## Ru3Ir2Co5 [P3m1, no. 156]
DFT (PBEsol) results
remark: doubtful; another spin order may be lower
total magnetic moment: 7.63 μB/formula unit

## BaY2TiO6 [P42/n]
r2SCAN meta-GGA results
total spin moment: 0.00 μB/formula unit

## K3PaPu2Te6 [C2/m]
r2SCAN+rVV10 results
total spin moment: 12.0 μB/formula unit

## B27 titanium monosilicide
DFT (PBE) results
total magnetic moment per formula unit: 0.00 Bohr magnetons

## YAl3Ge3 [R-3, no. 148]
r2SCAN meta-GGA results
magnetic moment: 0.00 μB/formula unit

## RbIn3Ta3WO12 [R-3m, no. 166]
r2SCAN meta-GGA results
total magnetic moment per formula unit: 0.00 Bohr magnetons

## hexagonal Sc3In
HSEsol results
magnetic moment: 1.70 μB/formula unit

## Cu2CdSnO4 [P4mm, no. 99]
DFT (PBE) results
total spin moment: 0.33 μB per formula unit

## Na4NiPdP4 [C2/m, no. 12]
r2SCAN meta-GGA results
magnetic moment: 0.00 μB per formula unit

## Ba3U2NpO9 [P-3m1, no. 164]
r2SCAN+U results
total spin moment: 7.00 μB/formula unit

## GaBrCl2 [C2/m]
rev-vdW-DF2 results
total magnetic moment per formula unit: 0.00 μB

## La4PdTl12 [I4/mmm, no. 139]
r2SCAN meta-GGA results
net magnetic moment: 0.00 μB/formula unit